Calculated properties

Compound; Space group; Case; Functional; Remark; Result
tetragonal PtRh2; I4/mmm; -; AM05; doubtful: it includes the strain energy of another functional's geometry; formation energy -0.01 eV per atom
trigonal Na2InScS4; P-3m1; -; PET-MAD-S 1.6 (machine-learned potential); -; lowest optical phonon at the zone centre (negative if imaginary) 42.51 cm⁻¹
Ag2CoAlF7; P-1; -; r²SCAN+U; -; formation energy -2.50 eV per atom
tetragonal CaMg6ZnO8; P4/mmm; -; r²SCAN; -; "highest phonon frequency 719 cm-1; highest longitudinal phonon frequency at gamma 712 cm-1; mean phonon frequency 355 cm-1; Debye temperature of the mean phonon frequency 681 K; widest phonon gap 17 cm-1; zero point energy 66.0 meV/atom"
YBO3 (100) covered by PtO2 (100), fit 2; -; -; r²SCAN+rVV10; -; "work of separation 1.57 J/m²; shortest distance across 2.06 Å; interface dipole 2.08 eV"
orthorhombic rubidium thiocyanate (RbSCN); Pnma; -; r²SCAN+rVV10; -; "electrons per atom (filled shells, Rb 4p) 6.0; band centre from the valence band top (filled shells, Rb 4p) -9.34 eV; electrons per atom (filled shells, C 2p) 2.1; band centre from the valence band top (filled shells, C 2p) -3.62 eV; electrons per atom (filled shells, N 2p) 3.8; band centre from the valence band top (filled shells, N 2p) -2.82 eV"
triclinic ErWO4Br; P-1; -; HSE06; 4f levels left out; computed band gap 3.69 eV
Nb5In; P4/mmm; (110) surface, 4.8 Å film; HSE06; -; work function 4.52 eV
HfC (100)/NaF (100), fit 2; -; -; r²SCAN+rVV10 with HSE06 band edges; this method failed a lab check: a barrier's change between two metals on one substrate; "electron barrier 2.94 eV; hole barrier 5.90 eV"
hexagonal YPdPtAl; P63mc; -; r²SCAN; -; "states at the Fermi level per eV per atom of its element (Y 4d) 0.64; states at the Fermi level per eV per atom of its element (Pd 4d) 0.14; states at the Fermi level per eV per atom of its element (Pt 5d) 0.16; states at the Fermi level per eV per atom of its element (Al 3p) 0.70"
RbZnMnCl5; C2/c; -; r²SCAN+U+rVV10; -; "energy above hull 15 meV/atom; density 3.02 g/cm³"
tetragonal Hf2Ga; I4/mcm; -; PBEsol + spin-orbit coupling; -; "superconducting temperature at other mu star (0.10) 1.6 K; superconducting temperature at other mu star (0.16) 0.48 K"